1. Hg2SnSiP4 in I-4, no. 82, free carriers (electrons): r2SCAN with spin–orbit coupling (remark: The undoped crystal's own electrons and holes change the coefficient by 10 μV/K or more up to 10¹⁸ per cm³ at 900 K, and the second set's often at heavier doping and lower temperature too. Those values hang on the gap, and on giving electrons and holes the same relaxation time. r2SCAN usually makes a gap too narrow. HSE06 gives these bands a gap of 1.17 eV) thermoelectric power (TEP) at 900 K with doping of 1e+18 per cubic centimetre -349 uV/K, thermoelectric power (TEP) at 900 K with doping of 1e+19 per cubic centimetre -203 uV/K, thermoelectric power (TEP) at 900 K with doping of 1e+20 per cubic centimetre -142 uV/K
2. strontium indium gallium oxide Sr2InGa3O8 in R-3m, no. 166: r2SCANh volume per atom 13.0 Å^3/atom
3. titanium chromium germanide Ti2CrGe in F-43m, no. 216: r²SCAN mass per unit volume 6.02 g/cm3, E_coh 4.52 eV per atom, N(E_F) 0.026 per eV per atom
4. Ag2VCl6 in P21/c: r2SCAN+U+rVV10 site-resolved magnetic moment (Ag) -0.03 Bohr magnetons, site-resolved magnetic moment (V) 1.10 Bohr magnetons
5. potassium magnesium hydride K2MgH4 in I4/mmm, no. 139: the RPA on formation and cohesion (on r2SCAN's orbitals) ΔE_f^RPA -0.36 eV per atom
6. CsCl-type MnRh: MGGAC magnetization M 2.18 Bohr magnetons per atom
7. tantalum sulfide TaS3 in C2/m, no. 12: r2SCAN+rVV10 mean on-site force constant Φ_ii of Ta 307 N/m, mean on-site force constant Φ_ii of S 174 N/m
8. Ce2UTaN6 in P21/c: r²SCAN mean Bader effective charge Q_B of Ce 2.05 e, mean Bader effective charge Q_B of U 2.52 e, mean Bader effective charge Q_B of Ta 2.64 e, mean Bader effective charge Q_B of N -1.54 e
9. potassium neptunium oxide KNpO3 in Pnma, no. 62: r²SCAN energy above hull (E_hull) 18 meV/atom, E_coh 5.74 eV per atom, mass per unit volume 6.79 g/cm3, formation enthalpy with spin-orbit coupling -3.026 eV per atom
10. CoTeO3 in Pnma, no. 62, 300 K: r2SCAN+U κ_L 3.4 W m⁻¹ K⁻¹, k_L (no isotope scattering) 3.4 W m⁻¹ K⁻¹, polycrystalline lattice thermal conductivity (100 nm grain size) 2.7 W m⁻¹ K⁻¹, phononic thermal diffusivity 1.2 mm²/s, volumetric heat capacity at constant volume 2.74 MJ/(m³ K), heat-capacity-weighted anharmonic linewidth-to-frequency ratio in percent 2.9
11. CsInW2O8 in P-3m1: r²SCAN calculated smallest valence-to-conduction band gap at the same k-point 5.304 eV
12. Cd5STeSe3 in P1, no. 1: r²SCAN enthalpy of formation -0.73 eV per atom